Q: What does r2SCAN + SOC give for RbCuThSe3 in Cmcm?
A: The r2SCAN gap with the coupling is 1.94 eV.

Q: What does r2SCAN + SOC give for Cu<sub>2</sub>As<sub>4</sub>S<sub>3</sub>Cl<sub>2</sub> in P2<sub>1</sub>/m, no. 11?
A: The r2SCAN gap with the coupling is 1.61 eV.

Task: estimate the r2SCAN + SOC result for MgCd2ZnSe4 in I-4.
Answer: r2SCAN gap with the coupling 1.66 eV

Task: estimate the r2SCAN + SOC result for Rb2YAcSe4 in P2/m.
Answer: r2SCAN gap with the coupling 2.37 eV

Task: estimate the r2SCAN + SOC result for Ra<sub>2</sub>ZnBi<sub>2</sub> in Ibam, no. 72.
Answer: r2SCAN gap with the coupling 0.08 eV

Task: estimate the r2SCAN + SOC result for Ba<sub>3</sub>Ca<sub>3</sub>As<sub>4</sub>P<sub>2</sub> in P-62m, no. 189.
Answer: r2SCAN gap with the coupling 0.52 eV

Task: estimate the r2SCAN + SOC result for BaPbCr<sub>2</sub>O<sub>8</sub> in C2/m, no. 12.
Answer: r2SCAN gap with the coupling 2.37 eV

Task: estimate the r2SCAN + SOC result for SrCa2CdF8 in Pmmm.
Answer: r2SCAN gap with the coupling 5.88 eV

Task: estimate the r2SCAN + SOC result for C<sub>9</sub>H<sub>21</sub>CuIN<sub>3</sub> in P-1, no. 2.
Answer: r2SCAN gap with the coupling 3.05 eV

Q: What does r2SCAN + SOC give for BiSb<sub>3</sub>S<sub>6</sub> in P2<sub>1</sub>/m, no. 11?
A: The r2SCAN gap with the coupling is 0.89 eV.

Task: estimate the r2SCAN + SOC result for LiCaUN<sub>3</sub> in P2<sub>1</sub>/m, no. 11.
Answer: r2SCAN gap with the coupling 1.09 eV

Task: estimate the r2SCAN + SOC result for K2Al(CO3)(PO4) in P21/m.
Answer: r2SCAN gap with the coupling 5.78 eV